{"compound": "Tl4TiS4", "space_group": "P21/c", "method": "r2SCAN+rVV10", "unit cell volume (36 atoms) [Å³]": 1002}
{"compound": "Ti3ON3", "space_group": "I-43m", "method": "r2SCAN meta-GGA", "unit cell volume (56 atoms) [Å³]": 596.4}
{"compound": "Be18 Ni2 Sc1 Si4 Ti1", "space_group": "I4/mcm", "method": "r2SCAN meta-GGA", "unit cell volume [Å³]": 1008, "number of formula units Z": 4}
{"compound": "Cs2Li2CuGaS4", "space_group": "Ibam", "method": "r2SCAN meta-GGA", "unit cell volume [Å³]": 932.0, "number of formula units Z": 4}
{"compound": "F6 Mg1 Pd1", "space_group": "Pn-3", "method": "DFT-LDA", "unit cell volume (Z = 4) [Å³]": 387.5}
{"compound": "Li2CdFeF7", "space_group": "Ima2", "method": "PBE+U", "unit cell volume (44 atoms) [Å³]": 612.0}
{"compound": "Al2 As3 In1", "space_group": "Pmn2_1", "method": "GGA-PBEsol", "unit cell volume (12 atoms) [Å³]": 294.5, "volume per atom [Å³]": 24.54}
{"compound": "Au2 Cu1 La1", "space_group": "I4/mmm", "method": "r2SCAN+SOC", "unit cell volume (Z = 2) [Å³]": 171.0, "volume per atom [Å³]": 21.37}